[r²SCAN+rVV10] amorphous Si64B26La10 oxide (remark: a learned potential made the glass): optical dielectric constant = 2.34, static dielectric constant = 5.22
[r²SCAN+U] Mg3VO4 (P2/c): modulus of rigidity (G) = 127 GPa, Young's modulus of elasticity = 306 GPa
[r²SCAN+rVV10 with HSE06 band edges] Ag(001)/tetragonal zirconia-type ZrO2(101): electron barrier height = 1.32 eV
[HSE] In2AlPAs2 (Pm, No. 6), +2% axial strain along [001] at fixed cross-section: theoretical band gap = 0.90 eV
[r²SCAN] Fe2CoPt3 (Cmmm, No. 65), at a pressure of 5 GPa: net magnetization = 1.57 μB per atom
[HSE06, as a correction to r²SCAN+rVV10] stannite Cu2CdSiTe4(001) surface (I-42m, No. 121): surface ionisation potential at the HSE06 level = 4.94 eV, depth of the HSE06 conduction band minimum below the vacuum level = 3.65 eV
[r²SCAN + SOC] Sc2CoZn3 (R-3m, No. 166): total spin magnetisation (μ₀M_spin) = 0.09 T
[HSE06 + SOC] Al0.125Ga0.875As0.1875Sb0.8125/In0.1875Al0.8125As on InP(001): conduction band offset of the second layer with respect to the first layer = -0.075 eV, valence band offset of the first layer with respect to the second layer = 1.025 eV, theoretical Eg(first layer) = 0.803 eV, theoretical Eg(second layer) = 1.753 eV
[r²SCAN] Mn5S6 (C2/m, No. 12): cell volume per atom = 17.8 Å^3/atom
[SevenNet-0 (machine-learned potential)] SO2 (Fm-3m, No. 225) (remark: doubtful: it includes the strain energy of another functional's geometry): ΔHf = 0.68 eV atom⁻¹
[GGA-PBEsol] LiBGeS4 (I-4, No. 82), I-4 chemical order, 78% hetero-pairs: cell volume per atom = 18.3 Å^3/atom
[GGA-PBEsol] LiPdSb (P63/mmc): cell volume per atom = 17.4 Å^3/atom
[r²SCAN] Fe3Rh4Si (I4/mmm, No. 139): abs. cross section per particle volume (small sphere in water, 400–700 nm) = 10 μm²/μm³, abs. cross section per particle volume (small sphere in water, 700–1350 nm) = 5.1 μm²/μm³
[r²SCAN+rVV10] (H3O)2SiF6·2H2O (P2_1/c, No. 14): theoretical band gap = 7.33 eV
[HSE] Mg0.625Zn0.375TiO3 (R-3, No. 148), configurationally random alloy: theoretical band gap including spin-orbit coupling = 4.95 eV, theoretical min. direct gap = 5.03 eV, theoretical bandgap bowing coefficient b = 0.77 eV
[r²SCAN] CsRb2CaF5 (Immm): electric field gradient Vzz at Cs = 8.24 ×10²¹ V/m², η of the EFG at Cs = 0.22, Cs NQCC (absolute value) = 0.683 MHz, highest Cs NQR frequency = 0.146 MHz, electric field gradient Vzz at Rb = -4.65 ×10²¹ V/m², η of the EFG at Rb = 0.44
[r²SCAN + SOC] Mg2Sc3VS8 (R-3m): magnetic anisotropy energy (MAE) = 0.0051 meV per magnetic atom
[GGA-PBEsol] FeNi2Se4 (C2/m, No. 12), two-up, one-down spin sequence: average DOS within approximately ±0.4 eV of the Fermi level = 0.792 states/eV per atom, spin polarization ratio near the Fermi energy = -2.63 %, maximum spin magnetic moment on a single atom = 0.913 Bohr magnetons, energy relative to the FM-initialized state = 3.958 meV per Fe atom
[r²SCAN+rVV10] Sn4TeSe4 (I4/m, No. 87): mean Bader effective charge QB of Sn = 0.96 e, mean Bader effective charge QB of Te = -0.58 e, mean Bader effective charge QB of Se = -0.81 e
[r²SCAN with HSE06 band edges] KSnPS4 (P2_1/c, No. 14), In(Sn), in the growth regime where the defect forms most readily: defect formation energy at mid-gap = 0.87 eV
[r²SCAN] Co2PdSe4 (C2/m, No. 12): interband ε2 at 3 eV = 10, interband ε2 at 5 eV = 6.0
[HSE] Cu2BeSnTe4 (I-4, No. 82): theoretical band gap = 0.76 eV
[r²SCAN+rVV10] orthorhombic Sb2Se3(101)/β-YSF(10-10): ideal work of separation = 0.47 J m-2, closest atomic contact across the interface = 2.72 Å, dipole-induced potential shift at the interface = 0.06 eV
[GGA-PBEsol] Pb2ZnSn3Se6 (C2/m, No. 12), constrained to the Pb2CdSn3Se6 lattice: wavenumber of the lowest-lying optical phonon at the Brillouin zone centre (negative if imaginary) = -79.79 1/cm
[r²SCAN+rVV10] AgCuAl2Se4 (I-42m, No. 121): directional harmonic mean hole mass ⟨1/mh*⟩⁻¹ = 0.405 m₀
[r²SCAN] SrCa3Al2Si6 (P-3m1, No. 164): modulus of rigidity (G) = 33 GPa, Young's modulus of elasticity = 83 GPa
[r²SCAN] RbRuOsO6 (Imma, No. 74): electric field gradient Vzz at Rb = -1.70 ×10²¹ V/m², η of the EFG at Rb = 0.76, Rb NQCC (absolute value) = 5.49 MHz, highest Rb NQR frequency = 2.99 MHz, electric field gradient Vzz at Ru = -4.59 ×10²¹ V/m²
[r²SCAN] V2Pd4Pt3 (C2/m, No. 12): ΔHf = -0.35 eV atom⁻¹
[r²SCAN+U+rVV10 shifted to the HSE06 gap] TlMnPdCl6 (P1, No. 1): index of refraction at 589 nm along a principal axis tilted 38° from b = 1.66, refractive index n for 589 nm light polarised at 43° to the c axis = 1.95, refractive index at 589 nm for light polarized at 9° to a = 1.98
[r²SCAN] sulvanite-type Cu3NbS4: ρ_calc = 4.14 g/cm^3, decomposition energy (negative if stable) = -59 meV/atom, atomization energy per atom = 4.46 eV atom⁻¹
[r²SCAN+U] FeV2O6 (C2/c, No. 15): maximum local moment m_max = 3.42 Bohr magnetons, saturation magnetisation μ_0M_s = 0.00 T, energy gain of the FM state over the most stable alternative spin configuration = -1 meV per magnetic atom
[r²SCAN + SOC] Na5Zr2F13 (C2/m, No. 12), conduction electrons (remark: The electrons are so heavy that they may hop rather than move in bands, which the calculation assumes): peak relaxation-time-normalized power factor at 300 K = 9.1 ×10¹⁰ W/(m K² s), peak relaxation-time-normalized power factor at 600 K = 11 ×10¹⁰ W/(m K² s), peak relaxation-time-normalized power factor at 900 K = 10 ×10¹⁰ W/(m K² s)